Calculated properties

We ran r2SCAN on Na3B3O5(OH)2 in Pnma (at 300 kelvin) and found that its median group speed of heat-conducting phonon modes is 3.1 km s⁻¹.
When Mo2S2SeTe in Cm is calculated with r2SCAN (remark: doubtful: it includes the strain energy of another functional's geometry), the formation energy is -0.7 eV/atom.
We ran PBEsol on ZnGeH6 in R-3 and found that its cell parameter a is 4.875 angstrom, its length of lattice vector c is 11.94 angstrom, its calculated density is 2.919 g cm⁻³ and its average nearest-neighbor distance is 1.710 angstrom.
We ran r2SCAN on Zr3GeO8 in I-42m (at 300 K) and found that its 50% quantile of the κL-weighted phonon frequency distribution is 87 1/cm and its 90% quantile of the κL-weighted phonon frequency distribution is 291 1/cm.
When ThCr2Si2-type SmCo2Si2 is calculated with r2SCAN, the maximum ρλ over the transport axes is 18.5 ×10⁻¹⁶ Ω m².
We ran r2SCAN on ordered Ta0.8Nb0.2Rh in P4/mmm and found that its maximum ρλ over the transport axes is 8.24 ×10⁻¹⁶ Ω m².
We ran r2SCAN on NbWCu2Al4 intermetallic in C222 (chemically ordered, P-4m2) and found that its calculated density is 7.282 g cm⁻³ and its average nearest-neighbor distance is 2.599 angstrom.
We ran evGW@r2SCAN on magnesium cadmium zinc oxide (Mg2CdZnO4) in P3m1 (under biaxial strain of +2.4% in the (0001) plane, other dimensions fixed) and found that its calculated electronic band gap is 2.9 eV.
When Mg5AgGa6 intermetallic in Immm is calculated with r2SCAN, the reflectivity at 450 nm is 76 %, the reflectivity at 550 nm is 75 %, the reflectivity at 633 nm is 69 % and the reflectivity at 650 nm is 68 %.
When a Sr_Ca⁰ center (site 3 of 3) in SrCa5Ag6 intermetallic in P2/m (simulation box of 24 atoms) is calculated with r2SCAN, the electronic DOS in a window of about ±0.4 eV centered on the Fermi energy is 0.663 states/eV per atom.
We ran PBEsol on Ce4Mn4SiGe3 in I4mm (at 10 GPa) and found that its mean atomic volume is 17 A^3/atom.
We ran r2SCAN on ordered Mg0.9375Zn0.0625O in P4/mmm and found that its mean net atomic charge of Mg from Bader analysis is 1.74 e, its mean net atomic charge of Zn from Bader analysis is 1.30 e and its mean net atomic charge of O from Bader analysis is -1.72 e.